First-principles data

| Compound | Symmetry | Theory | Result |
|---|---|---|---|
| WCaRa2O6 | Fm-3m | r2SCAN | unit cell volume 618.5 Å³; number of formula units Z 4 |
| Ga5As4Sb | I-4m2 | r2SCAN | unit cell volume (20 atoms) 478.3 Å³ |